{"compound": "Ga5Bi2", "space_group": "R-3m", "method": "r2SCAN+D4", "total spin moment per formula unit [μB]": 0.00}
{"compound": "PdBe2", "space_group": "Pnma", "method": "r2SCAN", "total spin moment per formula unit [μB]": 0.00}
{"compound": "Pd2TiO6", "space_group": "Pnnm", "method": "r2SCAN", "total spin moment per formula unit [μB]": 0.00}
{"compound": "MnFe4Co2Pt", "space_group": "I4/mmm", "method": "HSE06", "remark": "another spin order may be lower", "total spin moment per formula unit [μB]": 19.85}
{"compound": "Sc5AgHg2", "space_group": "I4/mcm", "method": "r2SCAN", "remark": "the magnetic order is undecided", "total spin moment per formula unit [μB]": 2.39}
{"compound": "Sc8ZrN6", "space_group": "C2/m", "method": "r2SCAN", "total spin moment per formula unit [μB]": 0.00}
{"compound": "KBa2BiI2", "space_group": "P-3m1", "method": "r2SCANh", "total spin moment per formula unit [μB]": 0.00}
{"compound": "ThIrSn", "space_group": "P-62m", "method": "r2SCAN", "total spin moment per formula unit [μB]": 0.00}
{"compound": "C13H12Cl2FeN3O3", "space_group": "P-1", "method": "r2SCAN+rVV10", "total spin moment per formula unit [μB]": 0.00}
{"compound": "TaNF", "space_group": "I4/m", "method": "r2SCAN", "total spin moment per formula unit [μB]": 0.00}
{"compound": "NaRhGeO4", "space_group": "Pmc2_1", "method": "r2SCAN", "total spin moment per formula unit [μB]": 0.00}
{"compound": "NaLiSi2C4", "space_group": "P3m1", "method": "r2SCAN+rVV10", "total spin moment per formula unit [μB]": 0.00}
{"compound": "PaAl4", "space_group": "Cmcm", "method": "r2SCAN", "total spin moment per formula unit [μB]": 0.00}
{"compound": "W3Co3Ge2Si", "space_group": "P-62m", "method": "LDA", "total spin moment per formula unit [μB]": 0.29}
{"compound": "W2MoGeSi5", "space_group": "I4mm", "method": "r2SCAN", "total spin moment per formula unit [μB]": 0.00}
{"compound": "SrAlIrO6", "space_group": "P312", "method": "r2SCAN", "total spin moment per formula unit [μB]": 0.00}
{"compound": "Mn2Rh4Se3S5", "space_group": "Pm", "method": "r2SCAN", "total spin moment per formula unit [μB]": 0.00}
{"compound": "Zr3CrSe8", "space_group": "P-3m1", "method": "r2SCAN+rVV10", "remark": "another spin order may be lower", "total spin moment per formula unit [μB]": 2.63}
{"compound": "RhPt6Au", "space_group": "P4/mmm", "method": "r2SCAN", "total spin moment per formula unit [μB]": 3.37}
{"compound": "Tb2RuGe2", "space_group": "C2/m", "method": "r2SCAN", "remark": "4f moments left out", "total spin moment per formula unit [μB]": 0.00}
{"compound": "DyPtIn", "space_group": "P-62m", "method": "r2SCAN", "remark": "4f moments left out", "total spin moment per formula unit [μB]": 0.00}
{"compound": "BaClF5", "space_group": "P21/m", "method": "r2SCAN", "total spin moment per formula unit [μB]": 0.00}
{"compound": "Ruddlesden–Popper NaLaTiO4", "method": "HSE06", "total spin moment per formula unit [μB]": 0.00}
{"compound": "TaReB4", "space_group": "Pmma", "method": "r2SCAN", "total spin moment per formula unit [μB]": 0.00}